Calculated properties

When ThZr$_6$Ni$_7$In$_3$PbBi$_3$ (R3) (temperature: 300) is calculated with Boltzmann equation in PET-MAD, on a structure that the potential relaxed and DFT didn't, the orientationally averaged κ$_{ph}$ at room temperature from the BTE with MLIP force constants is 4.60 W m⁻¹ K⁻¹, the maximum directional lattice thermal conductivity κ$_{lat}$ at room temperature (BTE with MLIP force constants) is 4.76 W m⁻¹ K⁻¹, the smallest eigenvalue of κ$_{lat}$ (ML potential, phonon BTE, T = 300 K) is 4.52 W m⁻¹ K⁻¹, the κ$_L$ anisotropy (max/min) at room temperature from the phonon BTE with an ML potential is 1.05, the κ$_L$,avg (300 K, isotopically pure, BTE, MLIP) is 4.62 W m⁻¹ K⁻¹ and the average fractional linewidth Γ/ω at room temperature from the phonon BTE with an ML potential is 0.86 %.
When FeAs$_2$O$_6$ (P$\bar{3}$1m) (temperature: 300) is calculated with Boltzmann equation in PET-OMat, on a structure that the potential relaxed and DFT didn't (remark: without scattering by spins), the orientationally averaged κ$_{ph}$ at room temperature from the BTE with MLIP force constants is 13.31 W m⁻¹ K⁻¹, the maximum directional lattice thermal conductivity κ$_{lat}$ at room temperature (BTE with MLIP force constants) is 16.25 W m⁻¹ K⁻¹, the smallest eigenvalue of κ$_{lat}$ (ML potential, phonon BTE, T = 300 K) is 7.44 W m⁻¹ K⁻¹, the κ$_L$ anisotropy (max/min) at room temperature from the phonon BTE with an ML potential is 2.18, the κ$_L$,avg (300 K, isotopically pure, BTE, MLIP) is 13.34 W m⁻¹ K⁻¹ and the lattice thermal conductivity along the a axis at room temperature from the Boltzmann transport equation with a machine learning interatomic potential is 16.25 W m⁻¹ K⁻¹.
We ran Boltzmann equation in PET-MAD, on a structure that the potential relaxed and DFT didn't on CaWO4 (I41/a) (temperature: 300) and found that its orientationally averaged κ$_{ph}$ at room temperature from the BTE with MLIP force constants is 2.76 W m⁻¹ K⁻¹, its maximum directional lattice thermal conductivity κ$_{lat}$ at room temperature (BTE with MLIP force constants) is 2.89 W m⁻¹ K⁻¹, its smallest eigenvalue of κ$_{lat}$ (ML potential, phonon BTE, T = 300 K) is 2.49 W m⁻¹ K⁻¹, its κ$_L$ anisotropy (max/min) at room temperature from the phonon BTE with an ML potential is 1.16, its κ$_L$,avg (300 K, isotopically pure, BTE, MLIP) is 2.77 W m⁻¹ K⁻¹ and its average fractional linewidth Γ/ω at room temperature from the phonon BTE with an ML potential is 2.90 %. In the lab, it shows a thermal conductivity of 4.6 W/(m K) (single crystal).
When BaSr$_3$Ga$_3$Al$_3$O$_{12}$Te (R3) (temperature: 300) is calculated with Boltzmann equation in PET-MAD, on a structure that the potential relaxed and DFT didn't, the orientationally averaged κ$_{ph}$ at room temperature from the BTE with MLIP force constants is 0.81 W m⁻¹ K⁻¹, the maximum directional lattice thermal conductivity κ$_{lat}$ at room temperature (BTE with MLIP force constants) is 1.06 W m⁻¹ K⁻¹, the smallest eigenvalue of κ$_{lat}$ (ML potential, phonon BTE, T = 300 K) is 0.68 W m⁻¹ K⁻¹, the κ$_L$ anisotropy (max/min) at room temperature from the phonon BTE with an ML potential is 1.55, the κ$_L$,avg (300 K, isotopically pure, BTE, MLIP) is 0.81 W m⁻¹ K⁻¹ and the average fractional linewidth Γ/ω at room temperature from the phonon BTE with an ML potential is 6.25 %.
We ran Boltzmann equation in PET-MAD, on a structure that the potential relaxed and DFT didn't on BaGa(BO$_3$)F$_2$ (P6$_3$/m) (temperature: 300) and found that its orientationally averaged κ$_{ph}$ at room temperature from the BTE with MLIP force constants is 2.46 W m⁻¹ K⁻¹, its maximum directional lattice thermal conductivity κ$_{lat}$ at room temperature (BTE with MLIP force constants) is 2.53 W m⁻¹ K⁻¹, its smallest eigenvalue of κ$_{lat}$ (ML potential, phonon BTE, T = 300 K) is 2.42 W m⁻¹ K⁻¹, its κ$_L$ anisotropy (max/min) at room temperature from the phonon BTE with an ML potential is 1.04, its κ$_L$,avg (300 K, isotopically pure, BTE, MLIP) is 2.50 W m⁻¹ K⁻¹ and its average fractional linewidth Γ/ω at room temperature from the phonon BTE with an ML potential is 2.60 %.
When Cu$_2$CdSnSeS$_3$ (Cm) (temperature: 300) is calculated with Boltzmann equation in PET-MAD, on a structure that the potential relaxed and DFT didn't, the orientationally averaged κ$_{ph}$ at room temperature from the BTE with MLIP force constants is 4.22 W m⁻¹ K⁻¹, the maximum directional lattice thermal conductivity κ$_{lat}$ at room temperature (BTE with MLIP force constants) is 4.67 W m⁻¹ K⁻¹, the smallest eigenvalue of κ$_{lat}$ (ML potential, phonon BTE, T = 300 K) is 3.99 W m⁻¹ K⁻¹, the κ$_L$ anisotropy (max/min) at room temperature from the phonon BTE with an ML potential is 1.17, the κ$_L$,avg (300 K, isotopically pure, BTE, MLIP) is 4.25 W m⁻¹ K⁻¹ and the average fractional linewidth Γ/ω at room temperature from the phonon BTE with an ML potential is 3.30 %.
We ran Boltzmann equation in PET-MAD, on a structure that the potential relaxed and DFT didn't on RbZnInAs$_2$ (I$\bar{4}$m2) (temperature: 300) and found that its orientationally averaged κ$_{ph}$ at room temperature from the BTE with MLIP force constants is 1.11 W m⁻¹ K⁻¹, its maximum directional lattice thermal conductivity κ$_{lat}$ at room temperature (BTE with MLIP force constants) is 1.36 W m⁻¹ K⁻¹, its smallest eigenvalue of κ$_{lat}$ (ML potential, phonon BTE, T = 300 K) is 0.61 W m⁻¹ K⁻¹, its κ$_L$ anisotropy (max/min) at room temperature from the phonon BTE with an ML potential is 2.24, its κ$_L$,avg (300 K, isotopically pure, BTE, MLIP) is 1.11 W m⁻¹ K⁻¹ and its average fractional linewidth Γ/ω at room temperature from the phonon BTE with an ML potential is 6.24 %.